First-principles data

vertical HfSe2/W0.25Mo0.75S2 heterostructure of monolayers by HSE06 with r²SCAN's spin-orbit shift -> calculated lower sheet's gap 2.06 eV, calculated upper sheet's gap 1.13 eV
vertical W0.5Mo0.5S2/MoTeSe heterostructure of monolayers by HSE06 with r²SCAN's spin-orbit shift -> calculated lower sheet's gap 1.59 eV, calculated upper sheet's gap 2.05 eV
ZrSeS on WS2 by HSE06 with r²SCAN's spin-orbit shift -> calculated lower sheet's gap 2.04 eV, calculated upper sheet's gap 1.38 eV
vertical ZnPS3/SnS2 heterostructure of monolayers by HSE06 with r²SCAN's spin-orbit shift -> calculated lower sheet's gap 2.46 eV, calculated upper sheet's gap 3.43 eV